DFT results

formula, symmetry, functional, result, expt.
Pt5GeSb, P4/mmm, r2SCAN, field gradient Vzz (Ge) 0.53 ×10²¹ V/m²; field gradient's asymmetry (Ge) 0.00; quadrupole coupling size (Ge) 2.49 MHz; highest NQR line (Ge) 0.415 MHz; field gradient Vzz (Sb) -3.45 ×10²¹ V/m²; field gradient's asymmetry (Sb) 0.00, -
B-type Sc2O3, C2/m, r2SCAN, calculated smallest direct gap 4.312 eV, "Sc2O3 (cubic, Ia-3): band gap 6.0 eV"